{"formula": "ScMnCo₄Al₂", "sg": "R3̄m", "xc": "DFT-r2SCAN", "modulus of rigidity [GPa]": 104, "Young's modulus E [GPa]": 259}
{"formula": "SrSn₃O₄", "sg": "P6̄2c", "xc": "DFT-r2SCAN", "modulus of rigidity [GPa]": 23.0, "Young's modulus E [GPa]": 58.8, "transverse contraction ratio": 0.28, "crystallographic density Dx [g/cm^3]": 5.80, "incompressibility K [GPa]": 42.2, "universal elastic anisotropy index": 2.5}